Simulation summary

compound, symmetry, theory, result
tetragonal SrPbHfTiO₆, I4̄, MACE-MPA-0 (machine-learned potential), volume of the conventional unit cell (Z = 2) 264.9 Å³
monoclinic Sr₂MnZnO₂Se₂, Cm, PET-OMat-S (machine-learned potential), volume of the conventional unit cell (Z = 2) 351.2 Å³
orthorhombic TiSi₂O₆, C222, MACE-MPA-0+D3(BJ) (machine-learned potential), volume of the conventional unit cell 282.9 Å³; number of atoms in the cell 18
tetragonal Zn₂SiS₄, I4̄2d, HSE, volume of the conventional unit cell 570.4 Å³; number of atoms in the cell 28; volume per atom 20.37 Å³